formula; space group; functional; result
Ir7ZrN16; #1; r2SCAN meta-GGA; "unit cell volume (Z = 1) 226.3 Å³; volume per atom 9.430 Å³"
CuPd2Sb; #156; DFT-LDA; unit cell volume (Z = 1) 64.01 Å³
GeBrF5; C2/c; r2SCAN+rVV10; "unit cell volume 421.4 Å³; number of formula units Z 4; volume per atom 15.05 Å³"
Ruddlesden-Popper SnBa2O4; -; rigid-ion Morse (force field); "unit cell volume 229.1 Å³; number of formula units Z 2"